First-principles data

## TaTi$_{2}$Mg (P4/mmm)
r²SCAN results
magnitude of the spin contribution to the titanium magnetic moment in the presence of SOC: 0.66 μB

## NpCuTlTe$_{3}$ (Cmcm)
r²SCAN+rVV10 results
magnitude of the spin contribution to the neptunium magnetic moment in the presence of SOC: 3.16 μB

## AcURu2 (R-3m)
r²SCAN results
magnitude of the spin contribution to the uranium magnetic moment in the presence of SOC: 0.52 μB
magnitude of the spin contribution to the ruthenium magnetic moment in the presence of SOC: 0.12 μB
net spin magnetic moment including spin–orbit interaction: 0.54 μB per formula unit

## Cs3Pb2CuCl9 (C2/m)
r²SCAN+U+rVV10 results
magnitude of the spin contribution to the copper magnetic moment in the presence of SOC: 0.54 μB

## Mn$_{2}$IBrCl$_{2}$ (R3m)
r²SCAN+U+rVV10 results
magnitude of the spin contribution to the manganese magnetic moment in the presence of SOC: 4.51 μB

## FrPuF6 (R-3)
r²SCAN results
magnitude of the spin contribution to the plutonium magnetic moment in the presence of SOC: 2.49 μB
net spin magnetic moment including spin–orbit interaction: 2.84 μB per formula unit

## YMnSn2 (Pbam, orthorhombic)
r²SCAN results
magnitude of the spin contribution to the manganese magnetic moment in the presence of SOC: 3.92 μB
net spin magnetic moment including spin–orbit interaction: 3.77 μB per formula unit

## Au$_{12}$TiMg$_{3}$ (P4/mmm)
r²SCAN results
magnitude of the spin contribution to the titanium magnetic moment in the presence of SOC: 1.22 μB

## SnMnSb$_{2}$O$_{8}$ (Cmmm)
r²SCAN results
magnitude of the spin contribution to the manganese magnetic moment in the presence of SOC: 4.06 μB

## ZnFeNpO6 (P-31c)
r²SCAN+U results
magnitude of the spin contribution to the iron magnetic moment in the presence of SOC: 4.01 μB

## Pu$_{2}$CdTl$_{3}$S$_{6}$ (C2/m)
r²SCAN+rVV10 results
magnitude of the spin contribution to the plutonium magnetic moment in the presence of SOC: 4.18 μB

## TaTiSr$_{3}$O$_{7}$ (Imm2)
r²SCAN+U results
magnitude of the spin contribution to the titanium magnetic moment in the presence of SOC: 0.45 μB
net spin magnetic moment including spin–orbit interaction: 0.72 μB per formula unit

## Cr$_{3}$SbP$_{4}$O$_{16}$ (Pm)
r²SCAN+U results
magnitude of the spin contribution to the chromium magnetic moment in the presence of SOC: 2.42 μB
net spin magnetic moment including spin–orbit interaction: 9.00 μB per formula unit

## ThCmO$_{4}$ (I4$_{1}$/amd)
r²SCAN results
size of the spin moment μ$_{S}$ per curium atom with spin-orbit interaction included: 5.63 μB

## PtCo$_{2}$Ti$_{2}$ (Cmcm)
r²SCAN results
magnitude of the spin contribution to the titanium magnetic moment in the presence of SOC: 0.36 μB
magnitude of the spin contribution to the cobalt magnetic moment in the presence of SOC: 1.28 μB